DFT results

compound; space group; method; result
Ga2SSe2; #44; PET-OMat-S (machine-learned potential); "cell volume 253.8 Å³; number of atoms in the cell 10"
GaAlN2; R3m; RPBE; cell volume (hexagonal axes, 12 atoms) 137.3 Å³
Ge5S3Se2; C2/m; PBEsol; "cell volume 400.0 Å³; number of atoms in the cell 20"
TiFeRh2; #225; PBE; "cell volume (16 atoms) 226.4 Å³; volume per atom 14.15 Å³"
Cr3BC; Cmcm; r2SCAN; "cell volume (20 atoms) 186.0 Å³; volume per atom 9.300 Å³"
MnCuCo4Sn2; #123; PBEsol; "cell volume (16 atoms) 203.9 Å³; volume per atom 12.74 Å³"
BaAu2SiTe3Se; Cm; PBEsol; "cell volume (16 atoms) 457.8 Å³; volume per atom 28.62 Å³"
minrecordite (CaZnC2O6); -; PET-OMAD-S (machine-learned potential); "cell volume (hexagonal axes, Z = 3) 319.6 Å³; volume per atom 10.65 Å³"
In3S2; R-3m; HSE06; "cell volume (hexagonal axes) 373.4 Å³; number of formula units Z 3"
CuAgBiF8; Cm; r2SCAN; "cell volume 320.7 Å³; number of formula units Z 2"
La4PdN; C2/c; r2SCAN; "cell volume 663.4 Å³; number of atoms in the cell 24; volume per atom 27.64 Å³"
BaSnGe; #164; r2SCAN; cell volume (Z = 2) 191.5 Å³
Al3Se2; R-3m; MS2; "cell volume (hexagonal axes) 290.9 Å³; number of atoms in the cell 15"
MgCd3Zn2O6; Cm; PBE; cell volume (24 atoms) 344.5 Å³
RhAgHgSn; #216; r2SCAN+rVV10; cell volume (Z = 4) 286.9 Å³
Cd2SSe; #186; r2SCAN; "cell volume 215.9 Å³; number of atoms in the cell 8"
full-Heusler MnRh2Ge; -; r2SCAN; cell volume (16 atoms) 220.0 Å³
Zn2Sn2Sb3As; #5; r2SCAN+rVV10; "cell volume 472.2 Å³; number of formula units Z 2"
RbAu(IO3)4; C2; r2SCAN; "cell volume 601.6 Å³; number of formula units Z 2"
CdZn3SeTe3; Amm2; r2SCAN; "cell volume (16 atoms) 459.3 Å³; volume per atom 28.70 Å³"
scheelite-type SrMoO4; I41/a; rev-vdW-DF2; "cell volume 351.8 Å³; number of atoms in the cell 24"
Sc4CoNi3Ga8; #8; PBEsol; cell volume (32 atoms) 481.2 Å³
Mg3ZnO4; #123; r2SCAN; "cell volume 75.28 Å³; number of formula units Z 1"
Ba2NiWO6; Fm-3m; r2SCAN; "cell volume 526.9 Å³; number of formula units Z 4"